Simulation summary

Task: estimate the GGA-PBEsol result for Fe5Co6In in Immm (+1.6% (001) biaxial strain).
Answer: volume 11.8 Å3/atom

Task: estimate the r2SCAN+rVV10 result for KLa3Te4(100) in I4/mmm.
Answer: surface formation energy 0.48 J m⁻²

Q: What does r2SCAN+rVV10 with HSE06 band edges give for Ac-site Mg in CaAcAgTe3 in P2_1/m (in the growth limit that most favours this defect)?
A: The energy of defect formation with the Fermi level at the gap centre is 0.98 eV.

Task: estimate the r²SCAN result for Ca3Zn2P4 in C2/m (remark: without scattering by electrons).
Answer: κph,a (300 K, r2SCAN BTE) 3.38 W/(m·K), b-axis lattice thermal conductivity at 300 K from the Boltzmann transport equation with r2SCAN 4.78 W/(m·K), phonon thermal conductivity along the c axis at 300 K from r2SCAN Boltzmann transport calculations 3.18 W/(m·K), mean κ_lat at 300 K with no phonon–isotope scattering (r2SCAN phonon BTE) 3.91 W/(m·K) and LTC in the direction of easiest heat flow at 300 K from the phonon Boltzmann equation at the r2SCAN level 4.78 W/(m·K)